Calculated properties

HSE06 hybrid DFT predicts that PbSn(BO3)2 [R-3] has a cell volume V (hexagonal axes) of 365.1 Å³, a number of atoms in the cell of 30 and a volume per atom of 12.17 Å³.
DFT (PBEsol) gives Zr3Al [Pmmn] a cell volume V of 164.0 Å³ and a number of atoms in the cell of 8.
DFT (PBEsol) gives orthorhombic SnSeS [No. 74] a cell volume V of 594.6 Å³ and a number of formula units Z of 8.
r2SCAN meta-GGA gives CaLaGe3 [Cmcm] a cell volume V of 488.2 Å³, a number of formula units Z of 4 and a volume per atom of 24.41 Å³.